MgZnO2 (P4/mmm), +1.6% biaxial strain in the (110) plane
functional: PBEsol
strain normal to the (110) plane: -1.334 %

CoNiNa₂As₂ (P4̄m2), -0.75% (110) biaxial strain
functional: PBE
strain normal to the (110) plane: 0.395 %